Calculated properties

orthorhombic Co$_6$HfTaTiSi$_6$ (space group #42) (at 5 GPa) was studied in r2SCAN, where its maximum first-shell bond length around cobalt equals 2.199 Å and its relative change in volume ΔV/V$_0$ equals -2.228 %.